Simulation summary

| Crystal | Method | Remark | Material density [g cm⁻³] |
|---|---|---|---|
| glassy Hf₀.₅₂Sr₀.₃₉Y₀.₀₉O₁.₄₀₆N₀.₁₀₆ | r2SCAN+rVV10 | a learned potential made the glass | 7.02 |